DFT results

* C14H10 (P21), at 1 GPa: PBEsol+D3(BJ) direction-averaged hole mass m_h (harmonic mean) 2.022 m0